Computed values

Within SevenNet-0 (machine-learned potential), Al2Ga3N3As2 (C2) is found to have a volume of 15.5 Å³ per atom. Ru2W2GeSi7 (P4mm) was studied in r2SCAN+D3(BJ)-ATM, where its volume equals 13.3 Å³ per atom. Within r2SCAN+rVV10, Sn2Al2CuP5 (P2_12_12) is found to have a volume of 21.6 Å³ per atom. Within r²SCAN, Ga7P2As2Sb3 (R3m) is found to have a volume of 24.6 Å³ per atom. TiSc2P3 (C2/m) was studied in r²SCAN, where its volume equals 17.5 Å³ per atom. Zn4AuPt3Ba2 (P-4m2) was studied in r²SCAN, where its volume equals 21.2 Å³ per atom. AuTi2B2 (Cmmm) was studied in PBEsol, where its volume equals 11.5 Å³ per atom. NaLi5Cl3Br3 (P1) was studied in HSE06, where its volume equals 24.2 Å³ per atom. Tm3Ir (Pnma) was studied in r²SCAN, where its volume equals 25.2 Å³ per atom. ordered MoS0.5Se1.5 (Cm) was studied in r2SCAN+rVV10, where its volume equals 20.9 Å³ per atom. Hf5Ru6Sb (Immm) was studied in r²SCAN, where its volume equals 16.7 Å³ per atom. Within r2SCAN+rVV10, TlDyP2Se6 (P21) is found to have a volume of 25.8 Å³ per atom. Within r²SCAN, V2Cu2Se3S3 (Pm) is found to have a volume of 18.9 Å³ per atom. CaMg28CoCr2O32 (Fmm2) was studied in HSE06, where its volume equals 9.5 Å³ per atom. Within r²SCAN, Zn3Fe3Sc6BC2 (C2/m) is found to have a volume of 15.3 Å³ per atom. Within r2SCAN+rVV10, C16H15ClN2O2S (P-1) is found to have a volume of 9.8 Å³ per atom. Within r²SCAN, K3Zn2Cl2F5 (I4/mmm) is found to have a volume of 16.7 Å³ per atom. Ga4PtNi3 (R3) was studied in r²SCAN, where its volume equals 13.0 Å³ per atom. Within LDA, AsSeCl (P3m1) (at p = 1 GPa) is found to have a volume of 21.9 Å³ per atom. Within PBEsol, ordered V5In0.5Ga0.5 (C2/m) is found to have a volume of 13.6 Å³ per atom. Within r2SCAN+rVV10, CdTlRbCl6 (P312) is found to have a volume of 31.2 Å³ per atom. Within r²SCAN, Ti3MnO8 (P-4m2) is found to have a volume of 11.1 Å³ per atom. Zn3NiTi8 (P4/mmm) was studied in r²SCAN, where its volume equals 15.7 Å³ per atom. Within r2SCAN+D4, Bi4Sb2Te3 (P-3m1) is found to have a volume of 33.7 Å³ per atom.